DFT results

formula	symmetry	case	theory	remark	lowest ω_opt(Γ) (< 0 if imaginary) [cm^-1]
τ-MnAl	P4/mmm	-	HSE03	doubtful	249.3
Y2TiMoCSi2	Cm	-	PET-OMat-S (machine-learned potential)	-	135.0
As1 Ta1	I4_1md, no. 109	+1.5% shear strain between [001] and [110]	MACE-MPA-0 (machine-learned potential)	-	112.1
TaNi	P4/nmm	+1.5% biaxial strain in the (001) plane, other dimensions held	DFT-HSE06	-	139.9
Ni1 Sn1	P6_3/mmc, no. 194	on the lattice of IrSn	optB88-vdW	-	36.10
MgTaZn	P4/nmm	-	MACE-MPA-0 (machine-learned potential)	-	25.13
Pt1 Si2 V2	Immm, no. 71	-	HISS	-	118.6
Ni5Ge	Cmmm	-	DFT-PBEsol	-	165.2
O6 Os2 Sr1	P-31m, no. 162	-	DFT-HSE06	-	32.69
ordered ZrS1.5Te0.5	P3m1, no. 156	on the lattice of Sn2S3Te	r²SCAN+rVV10	-	20.72
CuO	P42/mmc	+4.5% biaxial strain in the (100) plane, other dimensions held	DFT-PBEsol	-	170.4
AgAuO2	Pmmm	-	DFT (LDA)	-	73.58
As2 Mg1 Sn1	Pna2_1, no. 33	-	r²SCAN+D3(BJ)	-	47.31
Al1 As2 B2 P1	Imm2, no. 44	+3.6% uniaxial strain along [010], other dimensions held	PET-OMat-S (machine-learned potential)	-	161.2
C3 Si1	Pmma, no. 51	-	DFT-PBEsol	-	236.1
Cs2TeO4	I4/mmm	-	PET-OMat-S (machine-learned potential)	-	75.74
ordered AlSb0.75As0.25	R-3m, no. 166	at 4.5 GPa	PET-MAD-S 1.6 (machine-learned potential)	-	64.97
H1 Rb1 Sn1	Ama2, no. 40	on the lattice of KSnH	PET-OMAD-S (machine-learned potential)	-	52.28
Ca2 Ga4 Sr1	Immm, no. 71	+3.6% biaxial strain in the (001) plane	DFT-PBEsol	-	60.02
Y2FeZnC	P4/mmm	+2.4% uniaxial strain along [110]	DFT-r2SCAN	-	49.55
Ge1 W3	Pm-3n, no. 223	on the lattice of Cr3Ge	DFT-PBEsol	-	157.0
Ge2 In2 S5	P-3m1, no. 164	-	r²SCAN+rVV10	-	34.34
Ti3Ir	Fm-3m	-	DFT-PBEsol	-	176.8
Ge1 Mg2 O4	Fd-3m, no. 227	-3% uniaxial strain along [001]	HISS	-	206.4